DFT results

Calculations on cupric oxide (space group #131) with r²SCAN yield a unit cell volume (4 atoms) of 42.94 Å³ and a volume per atom of 10.73 Å³.
With r²SCAN, we obtain for TaKSiS5 (space group #2) a unit cell volume of 392.3 Å³ and a number of atoms in the cell of 16.